Calculated properties

* La3SrSi4 [Imm2]: r2SCAN+rVV10 mean formation energy of a set of vacancies 1.70 eV
* L12 Pd3V: r²SCAN mean formation energy of a set of vacancies 1.39 eV
* Ga2MgSc2 [P4/mbm]: r²SCAN mean formation energy of a set of vacancies 1.65 eV